First-principles data

Crystal; Space group; Method; Volume [Å³/atom]
Au4CuMg2; No. 139; r²SCAN; 17.7